DFT results

Crystal  Symmetry  Method  Sommerfeld constant [mJ/(mol K²)]
Sc-Hf-Ti-In compound Sc4HfTiIn6  #139  PBEsol+DMFT  34.55
HfNb2Ga2  P4/mbm  PBEsol+DMFT  7.895
Cd-Ir-Ni-Ga compound CdIrNiGa  #216  PBEsol+DMFT  6.404
FeRhAl2  P4/mmm  PBEsol+DMFT  11.612